crystal; symmetry; case; functional; cell volume per atom [Å³ per atom]
CS2; P42/mnm; at 1.5 GPa; PET-MAD-S 1.6+D3(BJ) (machine-learned potential); 22.0
RbCuRuF6; C2/c, No. 15; -; DFT (r2SCAN); 15.6